- Zr2Cu2P3 (C2/m): r²SCAN electrons per atom (filled shells, Zr 4d) 3.1, band centre from the Fermi level (filled shells, Zr 4d) -3.29 eV, electrons per atom (filled shells, Cu 3d) 9.7, band centre from the Fermi level (filled shells, Cu 3d) -4.02 eV, electrons per atom (filled shells, P 3p) 4.0, band centre from the Fermi level (filled shells, P 3p) -4.21 eV
- Cu4Ru2NiAl9 (P4mm): revTPSS density of states within about 0.4 eV of the Fermi level 0.284 states/eV per atom
- Mg2TaMoO6 (R3), evaluated at temperature T = 300 K: r2SCAN+U frequency below which heat is carried in 100 nm grains (50%) 86 cm-1, frequency below which heat is carried in 100 nm grains (90%) 233 cm-1
- MgCdSeTe (R3m): PBEsol (remark: doubtful) mean electronic relative permittivity 6.685, long-wavelength refractive index (mean over directions) 2.586
- Li3Ni2Co2O8 (P-1): r2SCAN+U effective density of valence states at 300 K 2.5e+19 per cm³, distance to the next valence band of its spin 0.25 eV, distance to the valence top of the other spin 1.04 eV
- Sn2AsSe (R-3m): SevenNet-0 (machine-learned potential) lowest optical phonon at the zone centre (negative if imaginary) -34.25 cm⁻¹
- V11Cr (Cmmm): r²SCAN density 6.39 g/cm³
- La8RhGe5 (I-4), neutral rhodium-on-lanthanum antisite defect (Rh_La) (9-fold site), periodic cell with 28 atoms: BLYP density of states within about 0.4 eV of the Fermi level 0.677 states/eV per atom
- Y2Ir4GaGe3 (P-4m2): r²SCAN permittivity at 633 nm (ε1) -0.46, permittivity at 633 nm (ε2) 16
- SrCaSSe (R3m): r²SCAN theoretical smallest direct gap 3.307 eV
- Zr4Ir (I4/m): r²SCAN elastic constant (C11) 168 GPa, elastic constant (C12) 88.3 GPa, elastic constant (C13) 86.6 GPa, elastic constant (C33) 178 GPa, elastic constant (C44) 53.6 GPa, elastic constant (C66) 51.5 GPa
- C14H12CuN6NiO2 (C2/c): r2SCAN+rVV10 electron density of states mass 11 m_e, effective density of conduction states at 300 K 9.4e+20 per cm³, distance to the next conduction band of its spin 0.00 eV, distance to the conduction bottom of the other spin 0.64 eV, hole mass 4.2 m_e, hole density of states mass 6.3 m_e
- MoGeSi (I4mm): LDA (remark: without LO-TO splitting) top optical phonon 369 cm-1
- MgYScPt2 (I-4m2), +1% biaxial strain parallel to (001): r²SCAN lattice constant a 4.167 Å, lattice constant c 12.08 Å, density 8.683 g/cm³, mean distance to the nearest neighbour 2.778 Å, shortest distance from Y to its first shell of neighbours 3.229 Å, longest distance from Y to its first shell of neighbours 3.229 Å
- LaMn2GeC (Cmcm): r²SCAN mean Bader charge (La) 1.64 e, mean Bader charge (Mn) 0.57 e, mean Bader charge (Ge) -1.15 e, mean Bader charge (C) -1.62 e
- columbite-type MgNb2O6: r2SCAN+D3(BJ) mean electronic relative permittivity 4.557, long-wavelength refractive index (mean over directions) 2.135
- LiTl2GaF6 (P-3m1): PBEsol volume 15.1 Å³/atom
- Cr2VI6 (C2/m): r2SCAN+U+rVV10 shifted to the HSE06 gap refractive index at long wavelengths 2.21, electronic permittivity 4.90, refractive index at 589 nm 2.23, birefringence at long wavelengths 0.145, birefringence at 589 nm 0.532, onset of direct absorption at 1 per μm 1.83 eV
- CoNi4Si10 (I4/m): r²SCAN energy of formation -0.39 eV/atom
- CaIn2O4 (Fd-3m): r²SCAN lowest optical phonon at the zone centre (negative if imaginary) 94.35 cm⁻¹, mean lattice thermal conductivity at 300 K 14.68 W/(m K), mean lattice thermal conductivity at 300 K with a single isotope of each element 14.72 W/(m K)
- AuSe2 (P63/mmc): BLYP theoretical band gap 0.00 eV
- Ba3In2(AsO4)4 (P21/c): r²SCAN field gradient Vzz (In) -3.30 ×10²¹ V/m², field gradient's asymmetry (In) 0.84, quadrupole coupling size (In) 61.6 MHz, highest NQR line (In) 9.65 MHz
- Hf2B3C (Imm2), uniaxially strained by -3% along [010]: r²SCAN density of states within about 0.2 eV of the Fermi level 0.274 states/eV per atom, energy relative to the unstrained cell 8.105 meV/atom, uniaxial stress, positive in tension -8.914 GPa
- K3Au3Sb2 (R-3m), antimony-site tellurium (Te_Sb): r2SCAN+rVV10 with HSE06 band edges transition level above valence band (+1/0) 1.38 eV, transition level below conduction band (+1/0) 0.01 eV